Computed values

Within r2SCAN meta-GGA, YNi$_2$Sn in Pmma is found to have an Y 4d partial density of states at the Fermi level per eV per Y atom of 0.51, a Ni 3d partial density of states at the Fermi level per eV per Ni atom of 0.52, a Sn 5s partial density of states at the Fermi level per eV per Sn atom of 0.074 and a Sn 5p partial density of states at the Fermi level per eV per Sn atom of 0.45.
Within r2SCAN shifted to the HSE06 gap, KY$_2$AgS$_4$ in Cmcm is found to have a theoretical optical absorption onset relative to E$_g$ of 0.45 eV, a direct absorption onset at α = 10 μm⁻¹ of 3.92 eV, a coefficient of direct absorption for 589 nm light of 0.00 per μm and a limiting efficiency of a 0.5-micrometre-thick solar cell based on the direct absorption spectrum of 6.8 %.
NaPaSe$_2$ in R$\bar{3}$m was studied in r2SCAN+rVV10, where its nearest-neighbour bond length d(Pa–Se) equals 2.92 Å and its nearest-neighbour bond length d(Na–Se) equals 2.97 Å.
Within r2SCAN meta-GGA, Ca2TiO(PO4)2 in Cc is found to have a powder d$_{eff}$ of 5.56 pm/V, a maximum SHG coefficient d for parallel pump and harmonic polarizations of 11.5 pm/V and a Miller δ of 0.355 pm/V.
β-cadmium diphosphide was studied in r2SCAN meta-GGA, where its effective e$_{33}$ along the optimum direction equals 0.00 C/m², its effective d$_{33}$ along the optimum direction equals 0.0 pC/N, its maximum shear piezoelectric coefficient d equals 0.2 pC/N, its magnitude of d$_h$ equals 0.0 pC/N, its largest longitudinal open-circuit electric field per unit uniaxial stress equals 0.0 mV m/N and its maximum thickness-mode electromechanical coupling coefficient k_t² equals 0.0 %.
La$_5$Sn$_2$Si in Pbam was studied in r2SCAN meta-GGA, where its stiffness coefficient c$_{11}$ equals 59.9 GPa, its stiffness coefficient c$_{12}$ equals 29.6 GPa, its stiffness coefficient c$_{13}$ equals 43.4 GPa, its stiffness coefficient c$_{22}$ equals 80.5 GPa, its stiffness coefficient c$_{23}$ equals 36.1 GPa and its stiffness coefficient c$_{33}$ equals 83.2 GPa.
Neutral hydrogen in an interstitial position (H$_{\mathrm{i}}$) in Ba$_6$S$_5$Te in C2/m (36-atom cell, from the pure elements) was studied in TM (remark: doubtful: it includes the strain energy of another functional's geometry), where its ΔE$_f$ equals 1.43 eV.
The 237Np Mössbauer spectrum of Na3NpHf2N6 in C2/m was studied in r2SCAN meta-GGA, where its Np isomer shift relative to NpAl$_2$ equals -68 mm/s.
Within r2SCAN meta-GGA, Ce3Pt4 in R-3 is found to have a mean net atomic charge of Ce from Bader analysis of 1.57 e and a mean net atomic charge of Pt from Bader analysis of -1.18 e.
Within PBEsol0, Ge substituting for Se in zinc-blende BeSe in F-43m (1 in 27) is found to have a theoretical max. energy gap near E$_F$ of 1.181 eV, a total spin magnetic moment of the cell of 2 μB and a maximum atom-resolved spin moment of 0.562 μB. In experiments on undoped BeSe (adamantine, F-43m), the band gap is 4.3 eV (300 K).
Within r2SCAN meta-GGA, TaSb$_3$O$_8$ in Pc is found to have an ε(0) of 35.7.
Within r2SCAN meta-GGA, carborundum in P4$_2$/mnm is found to have a r2SCAN-calculated gap in the absence of spin-orbit effects of 2.44 eV. Experimentally, SiC (hexagonal, P63mc) has a band gap of 3.26 eV.
Hf(AsO$_4$)F in C2/m was studied in r2SCAN meta-GGA, where its square root of the 1D mean-square displacement of O at 0 K equals 5.8 pm, its square root of the 1D mean-square displacement of O at 300 K equals 9.1 pm, its square root of the 1D mean-square displacement of F at 0 K equals 6.1 pm, its square root of the 1D mean-square displacement of F at 300 K equals 10.1 pm, its square root of the 1D mean-square displacement of As at 0 K equals 3.2 pm and its square root of the 1D mean-square displacement of As at 300 K equals 5.9 pm.
Within r2SCAN meta-GGA, calcium tungsten oxide(001) surface in P2/c (terminated by O over O, from the bulk band edges) is found to have a surface electron affinity (EA) of 3.88 eV.
Within r2SCAN meta-GGA, an Er$_2$Pt contact to SiGe(001) is found to have an interfacial energy per unit area (γ$_{int}$) of -0.17 J m-2.
LiCaPO4 in P31c was studied in r2SCAN meta-GGA (remark: without LO-TO splitting), where its highest Γ-point phonon frequency equals 1142 1/cm.
Within r2SCAN+rVV10, Y$_6$P$_2$Te$_3$S in C2/m is found to have an ε$_1$ at 633 nm of 2.5 and an absorptive part ε$_2$ of the complex permittivity for 633 nm light of 9.6.
LaMgAg$_2$ in P6$_3$/mmc was studied in r2SCAN meta-GGA, where its volume per atom equals 24.1 Å3/atom.
Within GGA-PBEsol, In$_4$Bi(010) surface in C2/m (4.7 Å film) (remark: doubtful) is found to have a work function of 4.34 eV.
BaIrIn$_6$ in P4/mmm was studied in r2SCAN meta-GGA, where its unscreened Drude plasma energy equals 4.66 eV, its minimum Drude plasma frequency over polarization directions equals 3.68 eV, its lowest-energy plasmon equals 11.22 eV, its negative of the ratio of the real to the imaginary part of the permittivity at 633 nm equals 0.03, its solar absorptance α$_s$ (opaque) equals 39 % and its VLT (10 nm film) equals 23 %.
Zr$_2$Nb$_2$Mn$_3$Fe$_3$Si$_2$ in P$\bar{6}$m2 was studied in r2SCAN meta-GGA, where its volume per atom equals 14.4 Å3/atom.
Pm-3m SrMg(111) on P-3m1 La2O2S(0001) was studied in r2SCAN+rVV10 (remark: this method failed a lab check: work of separation), where its separation work equals 0.78 J m-2.
Within r2SCAN meta-GGA, Ni in Cu at 850 K is found to have a free energy of grain boundary segregation of -0.065 eV, a segregation energy at the most favorable site of -0.027 eV and a volume increase per atom of solute in solid solution of -1.34 Å^3.
Within r2SCAN meta-GGA, La3Al2 in Immm is found to have a number of electrons in occupied 5d states per La atom of 2.3, a DOS-weighted average of E − E$_F$ over occupied La 5d states of -1.34 eV, a number of electrons in occupied 4f states per La atom of 0.1, a DOS-weighted average of E − E$_F$ over occupied La 4f states of -0.82 eV, a number of electrons in occupied 3p states per Al atom of 2.1 and a DOS-weighted average of E − E$_F$ over occupied Al 3p states of -1.40 eV.